Ti2SnO6 [P42/mnm], light: sun, lifetime: 1, gap: HSE06, bands: semilocal
functional: a photovoltaic cell's simulation (drift-diffusion, with HSE06's gap and AMSET on r2SCAN+U's bands)
power conversion efficiency (PCE) under sunlight: 0.106 %
Voc (solar illumination): 2.15 V
short-circuit current per unit incident power under solar illumination: 1 mA/W
fill factor under solar illumination: 60 %